Computed values

Compound & Space group & System & Method & Result & experimental value \\
\hline
BaCdBi2 & I4/mmm & - & r2SCAN meta-GGA & D$_{calc}$ 8.07 g/cm3; decomposition energy ΔE$_{d}$ (compound minus competing phases) -13 meV per atom; cohesive energy (E$_{coh}$) 2.58 eV atom⁻¹; DOS at the Fermi level 0.15 per eV per atom & density = 8.27 g/cm³ (SrZnBi2 type, single crystal, X-ray density, X-ray diffraction) \\
rhombohedral ordered Hf$_{0.5}$Zr$_{0.5}$C(10$\bar{1}$0) & No. 166 & 5.7 Å film & DFT (PBE) & electronic density of states near the Fermi level (within about 0.2 eV) 0.614 states/eV per atom & - \\
rhombohedral Cd1 Cl2 & No. 166 & - & PBE+D3(BJ) & lattice parameter a 3.851 angstrom; cell parameter along the c axis 17.50 angstrom; D$_{calc}$ 4.064 g/cm3; mean nearest-neighbor separation 2.649 angstrom & a = 3.854 Å (Cd1 Cl2 type), density = 4.049 g/cm³ (C19) \\
ilmenite-type MgGeO3 & R-3 & - & BLYP+D3(BJ) & formation energy per atom -2.30 eV atom⁻¹ & MgGeO3 (phase not stated): formation enthalpy = -1208.3 kJ/mol (298 K) \\